## BiIrS3 (Pnma)
r2SCAN+rVV10 results
unit cell volume: 400.0 Å³
number of atoms in the cell: 20
volume per atom: 20.00 Å³

## LaRuSbO₆ (P312)
CHGNet 0.3.0 (machine-learned potential) results
cell volume: 126.9 Å³
number of formula units Z: 1

## Zn₂ZrSiO₆ (R3)
MACE-MPA-0 (machine-learned potential) results
unit cell volume (hexagonal axes): 314.5 Å³
number of atoms in the cell: 30

## TaWMo₂N₄ (Amm2)
GGA-PBEsol results
unit cell volume (Z = 2): 162.0 Å³
volume per atom: 10.13 Å³

## VWRhAu (Pmmm)
mBEEF results
volume of the conventional unit cell (4 atoms): 57.56 Å³
volume per atom: 14.39 Å³

## Mg₂HgS₂Se (P3m1)
MACE-MPA-0 (machine-learned potential) results
unit cell volume (Z = 1): 154.6 Å³
volume per atom: 25.76 Å³

## CuCr₂S₄ (C2/m)
GGA-PBE results
remark: not the ground state
cell volume V: 215.5 Å³
number of formula units Z: 2
volume per atom: 15.39 Å³

## body-centered cubic V
LDA results
cell volume: 25.05 Å³
number of atoms in the cell: 2
volume per atom: 12.52 Å³

## RbHS (R3m)
PET-OMAD-S (machine-learned potential) results
conventional cell volume (hexagonal axes): 230.9 Å³
number of atoms in the cell: 9
volume per atom: 25.66 Å³

## SrBiI (P4/nmm)
r²SCAN results
volume of the conventional unit cell: 215.9 Å³
number of atoms in the cell: 6

## Pb2TeS (P4/mmm)
GGA-PBEsol results
volume of the conventional unit cell: 121.5 Å³
number of atoms in the cell: 4
volume per atom: 30.38 Å³

## C15 HfCo₂
r²SCAN results
cell volume (24 atoms): 327.8 Å³
volume per atom: 13.66 Å³

## TaPt₂S₃TeSe₂ (Cm)
rVV10 results
unit-cell volume: 400.9 Å³
number of atoms in the cell: 18

## TaMo₆ (R3̄m)
GGA-PBEsol results
cell volume V (hexagonal axes, 21 atoms): 327.8 Å³

## TaW₅Au₂ (P4̄m2)
GGA-PBEsol results
volume of the unit cell (8 atoms): 128.4 Å³

## KLaBiScO₆ (F4̄3m)
r²SCAN results
conventional cell volume: 555.6 Å³
number of formula units Z: 4
volume per atom: 13.89 Å³